Task: estimate the revPBE result for rock-salt SrTe (Fm-3m).
Answer: unit cell volume (Z = 4) 314.2 Å³

Task: estimate the MACE-MPA-0 (machine-learned potential) result for Cr4FeAl5 (P4/mmm).
Answer: unit cell volume (10 atoms) 136.3 Å³ and volume per atom 13.63 Å³

Q: What does r²SCAN give for LiCdSb$_{3}$O$_{6}$ (R3, rhombohedral)?
A: The unit cell volume (hexagonal axes, 33 atoms) is 554.4 Å³ and the volume per atom is 16.80 Å³.

Task: estimate the optPBE-vdW result for rock-salt LaSe.
Answer: unit cell volume 230.4 Å³ and number of atoms in the cell 8